Calculated properties

zinc oxide (ZnO), Cl_O–Sn_Zn pair / DFT-r2SCAN / (+3/+1) CTL above the VBM 1.06 eV
TlPuBr4 (C2/m) / r2SCAN+rVV10 / convex hull distance ΔE_hull 75 meV atom⁻¹ / E_coh 3.56 eV/atom / crystallographic density Dx 5.94 g/cc / ΔEf with SOC -1.513 eV/atom
LiBa2BiO (P4/mmm), (112) surface / r2SCAN+rVV10 / γ_surf 0.56 J/m2
ScHO (F-43m) / DFT-HSE06 / theoretical bandgap 4.32 eV